When Cs3Co2Fe3O10 (space group I-42d, no. 122) is calculated with r2SCAN+U, the mass density is 3.95 g/cm^3 and the formation energy with respect to competing phases is 40 meV per atom.

We ran r2SCAN+rVV10 on CrSeI (space group P6_3mc, no. 186) and found that its mass density is 5.51 g/cm^3, its formation energy with respect to competing phases is 47 meV per atom and its E_coh per atom is 3.34 eV per atom.

When LiGaSi2O6 (space group C222, no. 21) is calculated with r2SCAN, the mass density is 2.85 g/cm^3, the formation energy with respect to competing phases is 25 meV per atom and the E_coh per atom is 5.78 eV per atom.

When thoreaulite (SnTa2O6) is calculated with r2SCAN+rVV10, the mass density is 8.31 g/cm^3, the formation energy with respect to competing phases is -31 meV per atom and the E_coh per atom is 6.93 eV per atom.

When spinel Y2CdS4 (space group Fd-3m) is calculated with r2SCAN, the mass density is 3.90 g/cm^3, the formation energy with respect to competing phases is -2 meV per atom and the E_coh per atom is 4.97 eV per atom. In experiments on Y2CdS4 (Fd-3m), the density is 3.94 g/cm³ (spinel, calculated from X-ray cell).

We ran r2SCAN+rVV10 on Ca2CuPI2 (space group P6_3/mmc, no. 194) and found that its mass density is 4.30 g/cm^3 and its E_coh per atom is 3.88 eV per atom.

When SrNiIn2 (space group Cmcm, no. 63) is calculated with r2SCAN, the mass density is 6.65 g/cm^3, the formation energy with respect to competing phases is 52 meV per atom, the E_coh per atom is 3.23 eV per atom and the density of states at the Fermi level is 0.47 per eV per atom.

When Rb7NbAs4 (space group Pmn2_1, no. 31) is calculated with r2SCAN+rVV10, the mass density is 3.87 g/cm^3, the formation energy with respect to competing phases is -28 meV per atom and the E_coh per atom is 2.67 eV per atom.

When 2H-NbTe2 (space group P63/mmc) is calculated with r2SCAN+rVV10, the mass density is 7.02 g/cm^3, the formation energy with respect to competing phases is -48 meV per atom, the E_coh per atom is 4.47 eV per atom and the density of states at the Fermi level is 0.47 per eV per atom. When NbTe2 (hexagonal) is measured, the density is 7.6 g/cm³ (298 K).

We ran r2SCAN on K2Ba2Pt3 (space group I213) and found that its mass density is 7.26 g/cm^3, its formation energy with respect to competing phases is 218 meV per atom and its E_coh per atom is 3.69 eV per atom.

We ran PBE on Li2IrAs (space group F-43m) and found that its mass density is 8.78 g/cm^3, its formation energy with respect to competing phases is 136 meV per atom, its E_coh per atom is 3.79 eV per atom and its density of states at the Fermi level is 0.53 per eV per atom.

We ran r2SCAN+rVV10 on PtPoO4 (space group Cmmm, no. 65) and found that its mass density is 9.94 g/cm^3, its formation energy with respect to competing phases is 109 meV per atom, its E_coh per atom is 4.13 eV per atom and its density of states at the Fermi level is 0.07 per eV per atom.

We ran r2SCAN on CoNi3Ge3Sb (space group Pm) and found that its mass density is 8.45 g/cm^3, its formation energy with respect to competing phases is 57 meV per atom, its E_coh per atom is 4.27 eV per atom and its density of states at the Fermi level is 0.36 per eV per atom.

We ran PBEsol on Sr2Rh3Pd (space group R-3m) and found that its mass density is 8.75 g/cm^3 and its density of states at the Fermi level is 1.03 per eV per atom.

We ran r2SCAN+rVV10 on SbSiTe3 (space group R-3, no. 148) and found that its mass density is 5.46 g/cm^3, its formation energy with respect to competing phases is -37 meV per atom and its E_coh per atom is 3.16 eV per atom.

When ZrCuAl (space group Imma, no. 74) is calculated with PBEsol, the mass density is 6.34 g/cm^3 and the density of states at the Fermi level is 0.93 per eV per atom.

We ran r2SCAN on Mn2PtO6 (space group C2/m, no. 12) and found that its mass density is 7.59 g/cm^3, its formation energy with respect to competing phases is 16 meV per atom, its E_coh per atom is 4.77 eV per atom and its density of states at the Fermi level is 0.03 per eV per atom.

We ran r2SCAN+rVV10 on Na4MgBi2 (space group R3m, no. 160) and found that its mass density is 4.50 g/cm^3, its formation energy with respect to competing phases is 51 meV per atom, its E_coh per atom is 2.09 eV per atom and its density of states at the Fermi level is 0.00 per eV per atom.

When MgHg3Se4 (space group P-4m2, no. 115) is calculated with r2SCAN+rVV10, the mass density is 6.93 g/cm^3 and the E_coh per atom is 2.38 eV per atom.

We ran PBE on Cd2MgZnSn4O12 (space group R3, no. 146) and found that its mass density is 6.439 g/cm^3, its mean nearest-neighbor separation is 2.094 Å, its lattice parameter a is 5.466 Å, its lattice parameter c is 29.34 Å, its average distance from Zn to its 3 nearest neighbors is 2.088 Å and its average distance from Mg to its 3 nearest neighbors is 2.101 Å.

We ran r2SCAN on ZnGaHfN3 (space group R3m, no. 160) and found that its mass density is 8.31 g/cm^3, its formation energy with respect to competing phases is 11 meV per atom and its E_coh per atom is 5.16 eV per atom.

When BaMg2TeO6 (space group P-31c, no. 163) is calculated with r2SCAN, the mass density is 4.57 g/cm^3, the formation energy with respect to competing phases is 21 meV per atom and the E_coh per atom is 4.84 eV per atom.

When Gd2UO5 (space group R-3m, no. 166) is calculated with r2SCAN, the mass density is 9.38 g/cm^3, the formation energy with respect to competing phases is 37 meV per atom and the E_coh per atom is 7.13 eV per atom.

When RbVO2(IO3)2 (space group P-1, no. 2) is calculated with r2SCAN, the mass density is 4.37 g/cm^3, the formation energy with respect to competing phases is -9 meV per atom and the E_coh per atom is 3.78 eV per atom.